Calculated properties

PtGa (space group P63/mmc) by r2SCAN => unit-cell volume (Z = 2) 67.48 Å³, volume per atom 16.87 Å³